{"compound": "a-Te₀.₅₆As₀.₃Se₀.₁₄", "method": "r2SCAN+rVV10", "remark": "a learned potential made the glass", "vibrational contribution to the entropy at 300 K [k_B per atom]": 5.68, "phonon zero-point energy [meV/atom]": 20.5}
{"compound": "V₂ScAgO₇", "space_group": "C2", "method": "r2SCAN meta-GGA", "molar heat capacity at constant volume at 50 K [J/(mol K)]": 47, "molar heat capacity at constant volume at 100 K [J/(mol K)]": 100, "molar heat capacity at constant volume at 200 K [J/(mol K)]": 169, "molar heat capacity at constant volume at 298 K [J/(mol K)]": 206, "molar heat capacity at constant volume at 600 K [J/(mol K)]": 251, "molar heat capacity at constant volume at 1000 K [J/(mol K)]": 265}
{"compound": "Zr₂As₅", "space_group": "Cmcm", "method": "r2SCAN+rVV10", "E_hull [meV/atom]": 92, "cohesive energy E_c [eV per atom]": 4.65, "DOS at E_F [per eV per atom]": 0.36, "γ_band [mJ/(mol K²)]": 5.95, "density [g cm⁻³]": 6.69}
{"compound": "VAg₃NaSe₄", "space_group": "P4̄3m", "method": "r2SCAN+rVV10", "E_hull [meV/atom]": 85, "cohesive energy E_c [eV per atom]": 3.42, "DOS at E_F [per eV per atom]": 0.39, "γ_band [mJ/(mol K²)]": 8.19, "density [g cm⁻³]": 5.01}
{"compound": "Tb3Co7Be2", "space_group": "R-3m", "method": "PBEsol, harmonic", "PBEsol first phonon gap edge ratio (upper/lower, 1 if gapless)": 1.43, "ZPE (PBEsol) [meV/atom]": 38.6, "S_vib (298 K, PBEsol) [J/(mol K)]": 364, "volumetric heat capacity at 298 K (PBEsol, harmonic approximation) [MJ/(m³·K)]": 2.84}
{"compound": "Ti₅CaO₁₁", "space_group": "Pnma", "method": "r2SCAN, harmonic", "r2SCAN vibrational entropy at 298 K [J/(mol K)]": 294, "max. phonon frequency at q = 0 (r2SCAN, without NAC) [cm-1]": 917, "largest imaginary phonon frequency (r2SCAN, given as negative, 0 if none) [cm-1]": 0, "lowest zone-center optical phonon frequency from r2SCAN (imaginary modes shown as negative) [cm-1]": 66, "avg. phonon freq. (DFT, r2SCAN) [cm-1]": 383, "zero-point vibrational energy (ZPVE) from the r2SCAN meta-GGA [meV/atom]": 71.2}
{"compound": "ZnZr₂As", "space_group": "Amm2", "method": "r2SCAN meta-GGA", "E_hull [meV/atom]": 56, "cohesive energy E_c [eV per atom]": 4.77, "DOS at E_F [per eV per atom]": 0.55, "γ_band [mJ/(mol K²)]": 5.16, "density [g cm⁻³]": 7.20}
{"compound": "Pd3Bi2S2", "space_group": "C2/m", "method": "r2SCAN meta-GGA", "E_hull [meV/atom]": 11, "cohesive energy E_c [eV per atom]": 3.63, "DOS at E_F [per eV per atom]": 0.28, "γ_band [mJ/(mol K²)]": 4.69, "density [g cm⁻³]": 8.92, "formation energy with SOC [eV per atom]": -0.357}